Calculated properties

crystal & symmetry & theory & net magnetization [μB/atom] \\
\hline
SnAgNa$_{2}$ & F$\bar{4}$3m, No. 216 & DFT (r2SCAN) & 0.0 \\
ReGa & P63/mmc & DFT (r2SCAN) & 0.0 \\
Ni$_{8}$Mn$_{4}$Y & P6/mmm, No. 191 & DFT (r2SCAN) & 0.0 \\
ordered NaHg$_{0.5}$Cd$_{0.5}$ & F$\bar{4}$3m, No. 216 & DFT (r2SCAN) & 0.0 \\
Pt$_{2}$EuLiP$_{2}$ & P$\bar{3}$m1, No. 164 & DFT (r2SCAN) & 0.0 \\
Lu4O5S & P-3m1 & DFT (PBE) & 0.0 \\
Fr2HfCl6 & Fm-3m & DFT (r2SCAN) & 0.0 \\
AgRh$_{6}$Ge$_{3}$Sb & P$\bar{6}$m2, No. 187 & DFT (r2SCAN) & 0.0 \\
Be$_{2}$MoNb$_{2}$ & P4/mbm, No. 127 & DFT (r2SCAN) & 0.0 \\
ThMnTe$_{3}$ & Cmcm, No. 63 & DFT (r2SCAN) & 0.0 \\
monoclinic scandium oxyfluoride & - & DFT (r2SCAN) & 0.0 \\
YbCe$_{2}$BaO$_{6}$ & R3, No. 146 & DFT (r2SCAN) & 0.0 \\